DFT-LDA run on MgZnGe2O6 (R3) finished: volume of the conventional unit cell (hexagonal axes, 30 atoms) = 286.9 Å³, volume per atom = 9.563 Å³
HSE run on CaSiN2 (Pca21) finished: volume of the conventional unit cell (16 atoms) = 195.4 Å³
r²SCAN run on BaSn2Br6 (P-31m) finished: volume of the conventional unit cell = 349.7 Å³, number of atoms in the cell = 9
r²SCAN run on YAu4Al8Si (I4/mmm) finished: volume of the conventional unit cell = 1024 Å³, number of atoms in the cell = 56
EAM (force field) run on Ta2W3 (R-3m) finished: volume of the conventional unit cell (hexagonal axes) = 248.7 Å³, number of formula units Z = 3, volume per atom = 16.58 Å³
HSE run on CaIrP (Pmc21) finished: volume of the conventional unit cell (12 atoms) = 232.3 Å³
GGA-PBEsol run on Ta4Ni (Fmmm) finished: volume of the conventional unit cell (Z = 4) = 324.7 Å³
r²SCAN run on KLa2Au4 (I4/mmm) finished: volume of the conventional unit cell = 383.3 Å³, number of atoms in the cell = 14
r²SCAN run on cinnabar (HgS) (P3221) finished: volume of the conventional unit cell (6 atoms) = 152.0 Å³
PET-OMat-S (machine-learned potential) run on hcp Au finished: volume of the conventional unit cell (2 atoms) = 35.95 Å³
r²SCAN run on KCd2Zn2P3 (R-3m) finished: volume of the conventional unit cell (hexagonal axes, 24 atoms) = 537.4 Å³, volume per atom = 22.39 Å³
r²SCAN run on Hf2CuZn (Fm-3m) finished: volume of the conventional unit cell = 276.6 Å³, number of atoms in the cell = 16
r²SCAN run on BaLaMg4Cu18 (P-6m2) finished: volume of the conventional unit cell = 359.0 Å³, number of formula units Z = 1
r²SCAN run on AuScS2 (R-3m) finished: volume of the conventional unit cell (hexagonal axes, Z = 3) = 273.0 Å³, volume per atom = 22.75 Å³
GGA-PBEsol run on GeSi2 (P-3m1) finished: volume of the conventional unit cell (Z = 2) = 125.0 Å³, volume per atom = 20.83 Å³
GGA-PBEsol run on Pt5Cu (Cmmm) finished: volume of the conventional unit cell = 174.0 Å³, number of atoms in the cell = 12, volume per atom = 14.50 Å³
BEEF-vdW run on Ca2CuO3 (Immm) finished: volume of the conventional unit cell = 156.1 Å³, number of atoms in the cell = 12
r²SCAN run on LiMgF3 (R3c) finished: volume of the conventional unit cell (hexagonal axes) = 295.8 Å³, number of atoms in the cell = 30
rev-vdW-DF2 run on Nb2CSe2 (R-3m) finished: volume of the conventional unit cell (hexagonal axes) = 260.9 Å³, number of atoms in the cell = 15, volume per atom = 17.39 Å³
GGA-PBEsol run on Sb2InGaS6 (R3) finished: volume of the conventional unit cell (hexagonal axes) = 686.0 Å³, number of atoms in the cell = 30
GGA-PBEsol run on Mo2TiN (P63/mmc) finished: volume of the conventional unit cell = 106.9 Å³, number of formula units Z = 2, volume per atom = 13.37 Å³
HSE06+D3(BJ) run on Bi2S2Te (Cm) finished: volume of the conventional unit cell = 269.6 Å³, number of formula units Z = 2
SCAN+rVV10 run on rock-salt BaTe (Fm-3m) finished: volume of the conventional unit cell (Z = 4) = 347.0 Å³, volume per atom = 43.38 Å³
GGA-PBE run on KInBi2 (Imm2) finished: volume of the conventional unit cell = 617.4 Å³, number of formula units Z = 4, volume per atom = 38.59 Å³